First-principles data

Cd$_{6}$CeLi [#123] | r2SCAN meta-GGA | first-neighbor distance r(Cd–Cd) 2.96 Å | d$_{NN}$(Li–Cd) 2.96 Å | d$_{NN}$(Ce–Cd) 3.21 Å
Ca4PtN [C2/c] | r2SCAN meta-GGA | d$_{NN}$(Ca–N) 2.40 Å | d$_{NN}$(Ca–Pt) 2.85 Å